DFT results

Q: What does r2SCAN give for Be6C2O3 in R-3c?
A: The net moment is 0.00 μB/formula unit.